Calculated properties

Formula; Space group; System; Theory; Remark; Result
FeIr₂Rh₅; I4/mmm, no. 139; -; r2SCAN meta-GGA; -; states at the Fermi level 0.91 per eV per atom
Cs₂H₆IrRb; Fm3̄m, no. 225; -; DFT (PBEsol); doubtful; hole mass (harmonic mean over directions) 7.494 m_e
O₄SnTi(112) surface; I4̄m2, no. 119; -; r2SCAN meta-GGA; -; surface energy 1.23 J/m²
Ga₄Rh₅W; P4/mmm, no. 123; -; r2SCAN meta-GGA; -; bulk modulus 232 GPa
Fr2TlYI6; Fm-3m; -; r2SCAN shifted to the HSE06 gap + spin-orbit coupling; -; "refractive index at long wavelengths 1.99; electronic permittivity 3.96; refractive index at 589 nm 2.09; Abbe number 13; onset of direct absorption at 1 per μm 3.48 eV; theoretical onset above band gap 0.00 eV"
Mo₂O₇Zn; P2₁, no. 4; holes; r2SCAN + spin-orbit coupling; -; "Seebeck coefficient at 600 K (doping 1e+18 per cm³) 757 μV/K; Seebeck coefficient at 600 K (doping 1e+19 per cm³) 558 μV/K; Seebeck coefficient at 600 K (doping 1e+20 per cm³) 360 μV/K; Seebeck coefficient at 600 K (doping 1e+21 per cm³) 159 μV/K"
GeS₃Si; P2₁/c, no. 14; -; r2SCAN+rVV10 and r2SCAN; -; "electron Frohlich coupling 1.29; electron polaron binding 40 meV; electron polaron mass 0.74 m_e; mean longitudinal polar phonon 30 meV"
CoGaIrMn; F4̄3m, no. 216; -; r2SCAN meta-GGA; -; "interband ε2 (0.5 eV) 30; interband ε2 (0.75 eV) 23; interband ε2 (1 eV) 17; interband ε2 (1.25 eV) 20; interband ε2 (1.5 eV) 18; interband ε2 (2 eV) 23"
CHf₂Ti₂; P3̄m1, no. 164; with the lattice vectors of Hf₂Ti₂O; HSEsol; -; lowest optical phonon at the zone centre (negative if imaginary) 90.58 cm⁻¹
WTe2 on WSTe; -; -; r2SCAN+rVV10 with HSE06 band edges; -; electron barrier from the lower sheet into the upper -0.585 eV
rock-salt BiLu; -; -1.5% uniaxial strain parallel to [001]; r2SCAN meta-GGA; -; "density of states within about 0.2 eV of the Fermi level 0.115 states/eV per atom; energy relative to the unstrained cell 3.482 meV/atom; uniaxial stress, positive in tension -2.291 GPa"
Ge₂Pt₆Si; P6̄2m, no. 189; -; HSE06 hybrid DFT; -; theoretical band gap 0.00 eV
Ag3CoPd3O8; C2/m; -; r2SCAN+U; -; "electrons per atom (filled shells, O 2p) 4.9; band centre from the Fermi level (filled shells, O 2p) -4.69 eV"
Ba₃CuO₉Tc₂; C2/m, no. 12; -; r2SCAN meta-GGA; -; formation energy -2.21 eV per atom
Ga₂GeS; I4̄2d, no. 122; at a temperature of 600 K; r2SCAN meta-GGA; -; "median free path (heat carriers) 49 nm; median speed (heat carriers) 2.5 km/s; median lifetime (heat carriers) 17 ps"
AlNiTe; R3m, no. 160; -; HSE06 hybrid DFT; -; theoretical band gap with spin-orbit coupling 0.00 eV